Calculated properties

| formula | symmetry | system | theory | result |
|---|---|---|---|---|
| Dy3Ni3Ga8 | Immm | - | r²SCAN | theoretical density 8.62 g/cm^3; energy above the convex hull of competing phases 19 meV/atom; density of states at the Fermi energy 0.38 per eV per atom |
| ordered Ta0.4Nb0.6 | I4/mmm, No. 139 | - | GGA-PBEsol | calculated electronic band gap 0.00 eV |
| AsCd | Pbca, No. 61 | - | r²SCAN | CBM effective mass 0.24 m0 |
| Ge2LaNi | Cmcm, No. 63 | - | r²SCAN | atomic volume 19.3 A^3/atom |
| CoCr4MgO8 | I-4m2, No. 119 | 600 K | r2SCAN+U | κ_L ∥ a (within one 100 nm grain) 10 W/(m·K); lattice thermal conductivity along the b axis within a single 100 nm grain 10 W/(m·K); κ_L ∥ c (within one 100 nm grain) 9.5 W/(m·K) |
| wülfingite (zinc hydroxide) | - | 300 K | r²SCAN | cubic anharmonicity of the forces at classical thermal amplitudes as a percentage of the harmonic term 23; percentage contribution of four-phonon processes to the scattering of heat-carrying phonons 17; percentage contribution of tunneling to thermal conductivity 3 |
| BaCr2K2O8 | R-3m, No. 166 | - | GW (G0W0 from r2SCAN) | calculated electronic band gap 5.58 eV |
| AgMn2Te4 | Fd-3m, No. 227 | - | r2SCAN+rVV10 | magnetic moment 1.01 μ_B/atom |